Bi2UO6 (P-3m1) was studied in r2SCAN+D4, where its ρ equals 10.06 g/cm3 and its energy above the convex hull of competing phases equals 14 meV per atom.
Within r2SCAN+D4, Zn₂SCl₂ (I-4m2) is found to have a ρ of 3.47 g/cm3 and an energy above the convex hull of competing phases of 7 meV per atom.
Within r2SCAN+U, CaNiSi2O6 (C2/c) is found to have a ρ of 3.81 g/cm3 and an energy above the convex hull of competing phases of -15 meV per atom.
Within r2SCAN meta-GGA, Li3(CN2)(OCN) (P3m1) is found to have a ρ of 1.67 g/cm3, an energy above the convex hull of competing phases of 96 meV per atom and a cohesive energy of 4.98 eV atom⁻¹.
Within r2SCAN+rVV10, Cs3InGa2S6 (C2/c) is found to have a ρ of 3.74 g/cm3, an energy above the convex hull of competing phases of 47 meV per atom and a cohesive energy of 3.67 eV atom⁻¹.
Y₂IrAu (Fm-3m) was studied in DFT (PBE), where its ρ equals 10.84 g/cm3, its energy above the convex hull of competing phases equals 18 meV per atom, its cohesive energy equals 5.52 eV atom⁻¹ and its electronic density of states at the Fermi level N(E_F) equals 0.55 per eV per atom.
WSeBr4 (I4) was studied in r2SCAN+rVV10, where its ρ equals 5.15 g/cm3, its energy above the convex hull of competing phases equals 29 meV per atom and its cohesive energy equals 3.33 eV atom⁻¹.
Gd₂PtAs₂ (P6₃/mmc) was studied in r2SCAN meta-GGA, where its ρ equals 9.61 g/cm3, its energy above the convex hull of competing phases equals 26 meV per atom, its cohesive energy equals 5.38 eV atom⁻¹ and its electronic density of states at the Fermi level N(E_F) equals 0.16 per eV per atom.
AuGa (Pm-3m) was studied in r2SCAN meta-GGA, where its ρ equals 12.68 g/cm3, its cohesive energy equals 3.12 eV atom⁻¹ and its electronic density of states at the Fermi level N(E_F) equals 0.42 per eV per atom.
Laves phase CsBi2 (Fd-3m) was studied in r2SCAN meta-GGA, where its ρ equals 7.81 g/cm3, its cohesive energy equals 2.10 eV atom⁻¹ and its electronic density of states at the Fermi level N(E_F) equals 0.44 per eV per atom.
Within r2SCAN meta-GGA, AgCu₆O₈ (Fm-3m) is found to have a ρ of 5.38 g/cm3, a cohesive energy of 3.83 eV atom⁻¹ and an electronic density of states at the Fermi level N(E_F) of 0.474 per eV per atom.
pyrochlore lutetium digermanate (Fd-3m) was studied in r2SCAN meta-GGA, where its ρ equals 8.53 g/cm3, its energy above the convex hull of competing phases equals -41 meV per atom and its cohesive energy equals 6.14 eV atom⁻¹.
Within r2SCAN+rVV10, KNdSiS4 (P21) is found to have a ρ of 3.23 g/cm3 and an energy above the convex hull of competing phases of -47 meV per atom. Experiment gives KNdSiS4 (monoclinic) a density of 3.211 g/cm³ (single crystal, X-ray density).
Li3Rh2Si2 (I-43m) was studied in r2SCAN meta-GGA, where its ρ equals 4.78 g/cm3, its energy above the convex hull of competing phases equals -95 meV per atom, its cohesive energy equals 4.29 eV atom⁻¹ and its electronic density of states at the Fermi level N(E_F) equals 0.27 per eV per atom.
LiHgI (Cmcm) was studied in r2SCAN+rVV10, where its ρ equals 6.79 g/cm3, its cohesive energy equals 2.13 eV atom⁻¹ and its electronic density of states at the Fermi level N(E_F) equals 0.07 per eV per atom.
Within rev-vdW-DF2, hafnium tritelluride (P2₁/m) is found to have a ρ of 8.08 g/cm3, an energy above the convex hull of competing phases of -7 meV per atom and an electronic density of states at the Fermi level N(E_F) of 0.34 per eV per atom.
Within r2SCAN meta-GGA, Na₅N₈ (I4/mmm) is found to have a ρ of 2.06 g/cm3, an energy above the convex hull of competing phases of 20 meV per atom, a cohesive energy of 3.47 eV atom⁻¹ and an electronic density of states at the Fermi level N(E_F) of 0.46 per eV per atom.
Within r2SCAN+rVV10, GdPt₂Si₂ (P4/nmm) is found to have a ρ of 11.68 g/cm3, an energy above the convex hull of competing phases of -71 meV per atom, a cohesive energy of 6.39 eV atom⁻¹ and an electronic density of states at the Fermi level N(E_F) of 0.44 per eV per atom.
Within r2SCAN meta-GGA, MnVO₃ (Im-3) is found to have a ρ of 5.14 g/cm3, an energy above the convex hull of competing phases of 43 meV per atom, a cohesive energy of 5.64 eV atom⁻¹ and an electronic density of states at the Fermi level N(E_F) of 0.49 per eV per atom.
RbNa₂NiO₂ (I4/mmm) was studied in r2SCAN meta-GGA, where its ρ equals 3.65 g/cm3, its energy above the convex hull of competing phases equals 21 meV per atom and its cohesive energy equals 3.40 eV atom⁻¹.
Within r2SCAN+rVV10, TlLu₂AuSe₄ (R-3m) is found to have a ρ of 8.77 g/cm3 and an energy above the convex hull of competing phases of 140 meV per atom.
Li₂PdH₃ (Immm) was studied in r2SCAN meta-GGA, where its ρ equals 3.74 g/cm3 and its electronic density of states at the Fermi level N(E_F) equals 0.122 per eV per atom.
Within r2SCAN+rVV10, Rb₂(IO₃)(NO₃) (Pmn2₁) is found to have a ρ of 3.99 g/cm3 and a cohesive energy of 3.57 eV atom⁻¹.
Rb2CuCoF6 (Cmmm) was studied in r2SCAN+U, where its ρ equals 4.83 g/cm3 and its energy above the convex hull of competing phases equals 15 meV per atom.
Mn₄PN₅ (C222) was studied in r2SCAN meta-GGA, where its ρ equals 4.90 g/cm3, its energy above the convex hull of competing phases equals 41 meV per atom, its cohesive energy equals 4.63 eV atom⁻¹ and its electronic density of states at the Fermi level N(E_F) equals 0.26 per eV per atom.
Within DFT (PBEsol), B2 ScAg (Pm-3m) is found to have a ρ of 6.552 g/cm3, a mean nearest-neighbour distance of 2.930 Å, an a of 3.383 Å and an avg. NN distance at the Ag site (8 neighbors) of 2.930 Å. As measured, it has a = 3.412 Å (CsCl type, 298 K).
Within DFT (PBEsol), LiZrS2 (P-3m1) is found to have a ρ of 3.95 g/cm3 and an electronic density of states at the Fermi level N(E_F) of 0.35 per eV per atom.
Within r2SCAN+rVV10, Sn17BSe35F (Cm) is found to have a ρ of 5.66 g/cm3 and a cohesive energy of 3.43 eV atom⁻¹.
lithium iron dioxide (Pna2₁) was studied in r2SCAN meta-GGA, where its ρ equals 3.60 g/cm3 and its cohesive energy equals 4.91 eV atom⁻¹. As measured, LiFeO2 (cubic, Fm-3m) has a density of 4.368 g/cm³ (single crystal).
Within DFT (PBE), NaB₁₂ (Fm-3m) is found to have a ρ of 2.42 g/cm3, an energy above the convex hull of competing phases of 157 meV per atom, a cohesive energy of 5.75 eV atom⁻¹ and an electronic density of states at the Fermi level N(E_F) of 0.38 per eV per atom.
LuNiAl₄ (Cmcm) was studied in r2SCAN meta-GGA, where its ρ equals 5.73 g/cm3, its energy above the convex hull of competing phases equals 8 meV per atom, its cohesive energy equals 4.44 eV atom⁻¹ and its electronic density of states at the Fermi level N(E_F) equals 0.30 per eV per atom.
Rb2SnAs2 (Ibam) was studied in r2SCAN+rVV10, where its ρ equals 4.06 g/cm3, its energy above the convex hull of competing phases equals -7 meV per atom and its cohesive energy equals 2.80 eV atom⁻¹.